Simulation summary

When orthorhombic yttrium iridium sulfide Y₆IrS₄ [Cmcm, #63] is calculated with r²SCAN, the nearest neighbours (Y–S) is 2.72 Å and the nearest neighbours (Y–Ir) is 2.77 Å.

We ran r²SCAN+U, scaled to measurement on Zn5SbO7F [P213] (ion: Mn2+) and found that its energy of Mn²⁺'s emission from r2SCAN+U is 2.53 eV.

We ran SevenNet-l3i5+D3(BJ) (machine-learned potential) on LiBiOSe [P4/nmm] (-1.5% biaxial strain in the (001) plane) and found that its volume is 17.2 Å³ per atom.

When AuGa2 [Fm-3m] is calculated with revPBE, the elastic constant C33 is 76.5 GPa, the elastic constant C44 is 22.5 GPa and the elastic constant C66 is 22.5 GPa.

We ran r²SCAN+rVV10 with HSE06 band edges on a hexagonal zinc oxide (11-20)/rhombohedral cadmium cyanamide (11-20) junction and found that its valence offset (film less substrate) is -0.139 eV and its conduction offset (film less substrate) is -1.21 eV.

When a pyrochlore lanthanum zirconate (110)/antiperovskite Sr₃BiN(110) junction is calculated with r²SCAN+rVV10 with HSE06 band edges, the valence offset (film less substrate) is -4.11 eV and the conduction offset (film less substrate) is 0.71 eV.

When cubic cadmium scandium selenide CdSc₂Se₄ [Fd-3m, #227] is calculated with an optimally tuned hybrid (PBE-based, with a spin-orbit correction), the calculated excess of the least direct gap over the band gap, by the optimally tuned hybrid is 0.00 eV.

When trigonal iron aluminum germanide Fe₃Al₂Ge [P-3m1, #164] is calculated with GGA-PBEsol, the density of states within about 0.2 eV of the Fermi level is 0.922 states/eV per atom, the spin polarisation near the Fermi level is -44.10 %, the largest spin moment on one atom is 0.406 μB, the magnetocrystalline anisotropy (positive for an easy axis) is 0.000 meV/atom, the magnetocrystalline anisotropy per volume (positive for an easy axis) is 0.006 MJ/m³ and the orbital moment of the most magnetic element is 0.020 μB.

We ran r²SCAN on a neutral La vacancy in La2O2Te [I4/mmm] (La-rich) and found that its unrelaxed formation energy is 11.68 eV and its change of net moment is 3 μB.

We ran r²SCAN on orthorhombic Cs₂LiNd(BO₃)₂ [Pbcm, #57] and found that its vibrational free energy (50 K) is 80 meV/atom, its vibrational free energy (100 K) is 76 meV/atom, its vibrational free energy (200 K) is 63 meV/atom, its vibrational free energy (298 K) is 42 meV/atom, its vibrational free energy (600 K) is -55 meV/atom and its vibrational free energy (1000 K) is -236 meV/atom.

When a (110) slab of monoclinic silver copper fluoride Ag₂Cu₃F₈ [C2/m, #12] (thickness t = 10.2 Å) is calculated with GGA-PBEsol, the calculated band gap is 0.30 eV.

We ran r²SCAN on orthorhombic La-Cu-Sn compound La₃Cu₄Sn₄ [Immm, #71] and found that its reflectance (450 nm) is 51 %, its reflectance (550 nm) is 50 %, its reflectance (633 nm) is 50 % and its reflectance (650 nm) is 49 %.

When CsIn3F10 [Pmma] is calculated with r²SCAN, the field gradient Vzz (Cs) is -7.12 ×10²¹ V/m², the field gradient's asymmetry (Cs) is 0.48, the quadrupole coupling size (Cs) is 0.590 MHz and the highest NQR line (Cs) is 0.123 MHz.

When P213 RhSi(110) on Pnma LaLuO3(001), fit 2 is calculated with r²SCAN+rVV10, the shortest distance across is 1.67 Å and the interface dipole is 2.56 eV.

When CB electrons in hexagonal calcium copper zinc phosphide Ca₄Cu₃Zn₂P₅ [P6₃/mmc, #194] is calculated with r²SCAN+SOC (remark: The undoped crystal's own electrons and holes change the coefficient by 10 μV/K or more up to 10¹⁹ per cm³ at 300 K, up to 10²⁰ at 600 K and up to 10²⁰ at 900 K, and the second set's often at heavier doping and lower temperature too. Those values, of which some even have their sign reversed, hang on the gap, and on giving electrons and holes the same relaxation time. r2SCAN usually makes a gap too narrow. HSE06 gives these bands a gap of 0.59 eV), the Seebeck coefficient at 900 K (doping 1e+18 per cm³) is 48 μV/K, the Seebeck coefficient at 900 K (doping 1e+19 per cm³) is 38 μV/K, the Seebeck coefficient at 900 K (doping 1e+20 per cm³) is -70 μV/K and the Seebeck coefficient at 900 K (doping 1e+21 per cm³) is -156 μV/K.

When 3R-Ta2CS2 [R-3m] is calculated with r²SCAN+D4, the exfoliation energy is 18.91 meV/Å².

We ran HSE on cubic magnesium lutetium oxide MgLu₃O [Pm-3m, #221] and found that its density of states within about 0.2 eV of the Fermi level is 0.448 states/eV per atom.

When rhombohedral Ba-La-Ni compound BaLa₂Ni [R3m, #160] is calculated with r²SCAN, the colour CIELAB (L*) is 78, the colour CIELAB (a*) is 2, the colour CIELAB (b*) is 6 and the colour CIELAB (C*) is 6.

When orthorhombic silver tin telluride Ag₂SnTe₃ [Imm2, #44] is calculated with r²SCAN+rVV10, the sunlight absorbed by an opaque piece is 69 %, the daylight through a 10 nm film is 57 %, the width of hyperbolic range is 0.00 eV and the mean interband ε2 from 800 to 2500 nm is 7.4.

When orthorhombic lead vanadium chloride Pb₃VCl₈ [C222, #21] is calculated with r²SCAN+SOC, the orbital moments (spins along b, V) is -0.034 μB and the orbital moments (spins along c, V) is -0.034 μB.

When LuSc3S4F4 [I4mm] (+2.25% biaxial strain in the (110) plane) is calculated with GGA-PBEsol, the energy relative to the unstrained cell is 8.167 meV/atom and the mean in-plane stress, positive in tension is 3.953 GPa.

We ran TASK on tetragonal CsRbK₂Ca₄Bi₄ [I4mm, #107] and found that its calculated band gap is 2.78 eV.

When monoclinic US₂Cl₂ [C2/m, #12] is calculated with r²SCAN+rVV10, the electron mass (at 13° from [101]) is 6.3 m_e and the electron mass (at 14° from [10−1]) is 20 m_e.

When Ba2SmInS5 [Cmc21] is calculated with r²SCAN+rVV10, the electron mass (along a) is 0.22 m_e, the electron mass (along c) is 0.39 m_e and the electron mass (along b) is 0.66 m_e.